Simulation summary

When AlOF (Cmcm) is calculated with r2SCAN, the unit cell volume is 248.6 Å³ and the number of formula units Z is 8.